DFT results

HSE06 hybrid DFT gives C on O's site next to C on O's site in bixbyite In2O3 (space group Ia-3) (remark: C_O–C_O(+6) may not be converged; a level of C_O–C_O may be missing) a transition level ε(6+/4+) measured from the VBM of 0.49 eV and a transition level ε(6+/4+) measured down from the CBM of 2.12 eV.

r²SCAN with HSE06 band edges predicts that N_O in NaErO2 (space group C2/c, #15) (at (0.23, 0.31, 0.71), Wyckoff 8f) has an unpaired electron count at charge +2 of 1, an unpaired electron count at charge +1 of 2, an unpaired electron count at charge 0 of 1 and an unpaired electron count at charge -1 of 0.00.

r²SCAN+rVV10 predicts that TlSbTe2(01-12) on a MoO3(100) substrate has a work of separation (WoS) of 0.33 J/m^2, a shortest distance across the interface of 2.88 angstrom and an interface dipole potential step ΔV of -1.76 eV.

r²SCAN+rVV10 predicts that Pm-3m LaZn(110) on Fd-3m LiZn(111) has a work of separation (WoS) of 1.41 J/m^2, a shortest distance across the interface of 2.45 angstrom and a CPD of 0.189 eV.

r²SCAN+U predicts that CsMnCl3·2H2O (space group Pcca) has a square root of the a-axis mean-square displacement of O at 298 K of 0.154 angstrom, a u_rms(O) along b at 298 K of 0.187 angstrom, an O c-axis RMS displacement at 298 K of 0.167 angstrom, a square root of the a-axis mean-square displacement of H at 298 K of 0.189 angstrom, a u_rms(H) along b at 298 K of 0.241 angstrom and a H c-axis RMS displacement at 298 K of 0.208 angstrom.

r2SCAN meta-GGA gives In3Ti2S8 (space group Imm2) a B0 of 56 GPa.

r2SCAN meta-GGA gives LuBiO3 (space group R-3, #148) an atomic volume of 15 Å³/atom.

r²SCAN with HSE06 band edges predicts that Hf_i in Hf3O3N2 (space group Cmcm, #63) (remark: further charges may be stable) has a transition level ε(4+/3+) measured from the VBM of 2.73 eV, a transition level ε(4+/3+) measured down from the CBM of 1.84 eV, a transition level ε(3+/2+) measured from the VBM of 2.94 eV, a transition level ε(3+/2+) measured down from the CBM of 1.64 eV, a transition level ε(2+/1+) measured from the VBM of 3.06 eV and a transition level ε(2+/1+) measured down from the CBM of 1.51 eV.

r2SCAN meta-GGA predicts that Rb2Ti4O9 (space group C2/m, #12) has a mean Bader basin volume V_Bader of Rb of 24.6 Å^3, a mean Bader basin volume V_Bader of Ti of 7.1 Å^3 and a mean Bader basin volume V_Bader of O of 14.5 Å^3.

HSE06 hybrid DFT gives Pb2SnZnTe4 (space group Pm, #6) a computed lowest direct bandgap of 1.554 eV and a median optical excitation energy of 3.749 eV.

r²SCAN+U+rVV10 gives C6H12K2MnN8O16 (space group P-1, #2) a Vzz at the K nucleus of 0.87 ×10²¹ V/m², an electric field gradient asymmetry η at the potassium nucleus of 0.40, a size of the K NMR quadrupolar coupling CQ of 1.27 MHz, a highest NQR transition frequency for K of 0.653 MHz, a Vzz at the Mn nucleus of 4.75 ×10²¹ V/m² and an electric field gradient asymmetry η at the manganese nucleus of 0.28.

r2SCAN meta-GGA gives NiRh2Pd2 (space group P-3m1, #164) a magnetisation μ0M of 0.57 T and a P(EF) of -19 %.